A Sn monovacancy (V_Sn) in Ag2BeSe4Sn in I-4, no. 82 (in the growth environment that most promotes this defect) was studied in r2SCAN+rVV10 with HSE06 band edges, where its E_form (EF at midgap) equals 2.28 eV.

Within r2SCAN+rVV10, V6Si5(010) (Ibam) grown on Mg(10-11) (P63/mmc) is found to have a work of separation (WoS) of 2.34 J m⁻², a minimum distance across the interface d_min of 2.65 Å and a junction contact potential of 0.927 eV.

Within r2SCAN+rVV10, Ag(111) (Fm-3m) grown on CaCd2P2(0001) (P-3m1) (remark: this method failed a lab check: work of separation) is found to have a work of separation (WoS) of 1.20 J m⁻².

Within HSE06, a neutral Pt antisite on the Al site (Pt_Al) (4-fold site) in Al3GaPt4Sr2 in P-4m2, no. 115 (vs. pure elements, 30 atoms/cell) (remark: doubtful: it includes the strain energy of another functional's geometry) is found to have a formation enthalpy of 0.70 eV.

Within r2SCAN, Na2O6Rh2Sn in C2/m, no. 12 is found to have an energy separation between the two highest valence bands of 0.09 eV.

YPt4Al3 in R-3m was studied in r2SCAN, where its ε″ (interband, 0.5 eV) equals 29, its ε″ (interband, 0.75 eV) equals 39, its ε″ (interband, 1 eV) equals 48, its ε″ (interband, 1.25 eV) equals 38, its ε″ (interband, 1.5 eV) equals 29 and its ε″ (interband, 2 eV) equals 20.

Within r2SCAN + SOC, Ca3Co8P8Y in P4/mmm, no. 123 is found to have a spin-only saturation magnetization μ₀M_s of 0.24 T.

Within r2SCAN+rVV10, F-43m GaAs(100) on I-42d ZnSnP2(100), fit 2 is found to have a closest atomic contact across the interface of 2.36 Å.

Al3As8Ga5 in P-4, no. 81 was studied in HSEsol, where its calculated electronic band gap equals 1.78 eV.

A (1 1 1) slab of Ca6Mg2N in Fm-3m, no. 225 (d_slab = 5.9 Å) was studied in HSEsol, where its work function φ equals 3.31 eV.

α-BeI2 in Ibam was studied in r2SCAN+rVV10, where its n-type DOS effective mass equals 1.4 m_0, its effective density of states for electrons at T = 300 K equals 4.4e+19 per cm³, its gap to the next-higher conduction band equals 0.42 eV, its valence-band hole effective mass equals 2.0 m_0, its effective hole mass for density of states calculations equals 6.7 m_0 and its 300 K effective density of valence-band states NV equals 4.3e+20 per cm³.

Ga12La2Ni in P4/nbm, no. 125 was studied in r2SCAN, where its ⟨q_Bader⟩(La) equals 1.40 e, its ⟨q_Bader⟩(Ni) equals -0.57 e and its ⟨q_Bader⟩(Ga) equals -0.19 e.

Within r2SCAN, AlSiSr in P63/mmc, no. 194 is found to have an average atomic basin volume of strontium from Bader analysis of 20.4 Å3, an average atomic basin volume of aluminum from Bader analysis of 15.3 Å3 and an average atomic basin volume of silicon from Bader analysis of 39.1 Å3.

PaVO4F in C2/m was studied in r2SCAN, where its energy above hull (E_hull) equals 62 meV per atom, its cohesion energy equals 6.64 eV/atom, its theoretical density equals 5.68 g/cm^3 and its heat of formation with spin-orbit effects included equals -3.326 eV/atom.

Within PET-MAD-S 1.6 (machine-learned potential), CN5Nb6 in Amm2, no. 38 (remark: without LO-TO splitting) is found to have a highest-frequency Γ mode without LO–TO splitting of 695 1/cm.

cubic strontium magnesium molybdate was studied in r2SCAN, where its average atomic basin volume of strontium from Bader analysis equals 16.0 Å3, its average atomic basin volume of magnesium from Bader analysis equals 4.3 Å3, its average atomic basin volume of molybdenum from Bader analysis equals 8.1 Å3 and its average atomic basin volume of oxygen from Bader analysis equals 13.1 Å3.

Within HSE06, Cs3I4Re3S4 in Fm-3m, no. 225 is found to have a calculated smallest direct gap of 3.31 eV, a calculated band gap with SOC of 2.94 eV and a calculated minimum direct band gap with spin-orbit coupling of 2.96 eV.

OSZn2 in I-42d, no. 122 was studied in r2SCAN, where its piezoelectric stress coefficient e33 maximized over crystal orientation equals 0.49 C/m2, its effective d33 along the optimum direction equals 4.2 pC/N, its maximum piezoelectric strain constant in shear equals 7.8 pC/N, its absolute value of the hydrostatic piezoelectric modulus dh equals 0.0 pC/N, its effective g33 along the optimum direction equals 47.6 mV m/N and its maximum thickness-mode electromechanical coupling coefficient k_t² equals 1.5 %.

Ca2MoN3 in P-1, no. 2 was studied in r2SCAN, where its one-dimensional rms displacement of Ca atoms at 298 K equals 0.091 Å, its one-dimensional rms displacement of Mo atoms at 298 K equals 0.067 Å and its one-dimensional rms displacement of N atoms at 298 K equals 0.100 Å.

Ag5S6Sr2Y in C2/m, no. 12 was studied in GW (G₀W₀@r2SCAN), where its calculated smallest direct gap equals 2.46 eV, its QP weight at the VBM equals 0.76, its quasiparticle weight at the conduction band minimum equals 0.80, its calculated band gap with SOC equals 2.45 eV and its calculated minimum direct band gap with spin-orbit coupling equals 2.45 eV.

Within r2SCAN, NaSr2NpO6 in P21/c is found to have an n-type DOS effective mass of 46 m_0, an effective density of states for electrons at T = 300 K of 7.9e+21 per cm³, a gap to the next-higher conduction band of 0.00 eV, a valence-band hole effective mass of 5.7 m_0, an effective hole mass for density of states calculations of 9.9 m_0 and a 300 K effective density of valence-band states NV of 7.8e+20 per cm³.

Li6Mn5O10 in Cm, no. 8 was studied in r2SCAN+U, where its energy above hull (E_hull) equals 58 meV per atom and its theoretical density equals 3.79 g/cm^3.

BrI5Sr3 in P2/m, no. 10 was studied in r2SCAN+rVV10, where its calculated electronic band gap equals 4.16 eV.

β-SnF2 in P212121 was studied in r2SCAN, where its NLO coefficient d_powder equals 0.17 pm/V, its maximum SHG coefficient d for parallel pump and harmonic polarizations equals 0.23 pm/V and its Miller's ratio equals 0.015 pm/V.

Within r2SCAN+rVV10, Ti(0001) (P63/mmc) grown on GaSb(111)A (F-43m), coincidence cell 2 is found to have a minimum distance across the interface d_min of 2.61 Å and an interface dipole of 0.830 eV.

Within r2SCAN + SOC, Br5Na2Tl in Cmcm, no. 63 is found to have a spin splitting of the valence band of 0.00 meV, a spin-splitting parameter α of the valence band of 0.00 eV Å, a conduction-electron spin splitting of 0.00 meV and a conduction band spin splitting parameter αc of 0.00 eV Å.

Ce2CmO6 in P-3m1, no. 164 was studied in r2SCAN, where its threshold photon energy ħω_ib for interband absorption equals 0.31 eV, its αs (opaque sample) equals 76 %, its T_lum (film thickness 10 nm) equals 60 %, its energy width ΔE of the hyperbolic window equals 0.13 eV and its avg. Im ε_inter for λ from 800 to 2500 nm equals 0.66.

Ag5RbSe3 in P4/nbm, no. 125 was studied in r2SCAN, where its elastic stiffness constant C11 equals 49.1 GPa, its elastic stiffness constant C12 equals 36.8 GPa, its elastic stiffness constant C13 equals 30.6 GPa, its elastic stiffness constant C33 equals 54.3 GPa, its elastic stiffness constant C44 equals 11.2 GPa and its elastic stiffness constant C66 equals 21.1 GPa.

C12H6N2O2S2 in P21/c, no. 14 (pressure: 4 GPa) was studied in rev-vdW-DF2 (remark: doubtful), where its directionally averaged hole effective mass (harmonic mean) equals 2.579 m_0.

AsKLi2S4 in I-42m, no. 121 was studied in r2SCAN, where its magnitude of the Li quadrupole coupling constant equals 0.139 MHz, its frequency of the uppermost Li NQR line equals 0.070 MHz, its Vzz at the As nucleus equals -0.11 ×10²¹ V/m², its asymmetry parameter η of the As EFG tensor equals 0.00, its magnitude of the As quadrupole coupling constant equals 0.826 MHz and its frequency of the uppermost As NQR line equals 0.413 MHz.

Ge3LaRu in I4mm, no. 107 was studied in r2SCAN, where its atomic volume equals 19.9 A^3/atom.

CMoNTi in P-3m1, no. 164 was studied in r2SCAN-L, where its density of states N(E) averaged over approximately EF ± 0.4 eV equals 0.494 states/eV per atom, its spin polarisation of the electronic states near the Fermi level equals 9.67 % and its largest atomic spin magnetic moment equals 0.548 Bohr magnetons.